We ran DFT (PBEsol) on AlAs/GaAs (cation first, ε = −0.4% in GaAs) and found that its size of the barrier's strain is 0.663 %.